DFT results

Ti5C4O [I4/m], spin-orbit: if heavy by r2SCAN with the coupling to phonons => γ (r2SCAN, with SOC correction if any) 8.67 mJ/(mol K²)
CoPd3 [R-3m] by r2SCAN => average Bader volume of Co 11.2 Å^3, average Bader volume of Pd 15.0 Å^3
Mn3Cr3Sb2O16 [Cm] by r2SCAN+U => pressure derivative of the band gap -15.0 meV/GPa, calculated volumetric deformation potential of the energy gap 2.10 eV, calculated change in the smallest direct energy gap per unit volumetric strain -0.10 eV, volume dependence of the magnetic moment, ∂ln m/∂ln V 0.40, inverse volume compressibility 140 GPa
Pd13S2 [P-1] by r2SCAN => S-site Vzz -1.42 ×10²¹ V/m², η of the EFG at S 0.19, magnitude of the S quadrupole coupling constant 2.38 MHz, highest NQR transition frequency for S 1.20 MHz